First-principles data

r2SCAN predicts that BaSr2BiF4 (No. 123) has a least plasma energy over polarisations of 0.04 eV, a ratio of the second-greatest to the greatest of the three principal plasma energies of 1, a share of sunlight that a flat surface absorbs of 51 %, a transmittance of daylight through a film 10 nm thick of 98 %, a plasmonic quality −ε1/ε2 at 633 nm of 0.00 and a reflectance at 633 nm of 60 %.

r2SCAN predicts that In6Ga (No. 57) has a least plasma energy over polarisations of 4.99 eV, a ratio of the second-greatest to the greatest of the three principal plasma energies of 0.88, a share of sunlight that a flat surface absorbs of 10 %, a plasmonic quality −ε1/ε2 at 633 nm of 2.47, a contrast of the reflectance between polarisations at 633 nm of 2 points and a mean ε2 of the transitions between bands from 800 to 2500 nm of 108.0.

r2SCAN predicts that LaNb3O8 (No. 51) (wavelength: 633, thickness: 10) has a least plasma energy over polarisations of 0.64 eV, a ratio of the second-greatest to the greatest of the three principal plasma energies of 0.19, a width of the clear window above the lowest plasmon of 0.00 eV, a reflectance at 633 nm of 15 %, a plasmonic quality −ε1/ε2 at 633 nm of 0.00 and a lightness L* of 35.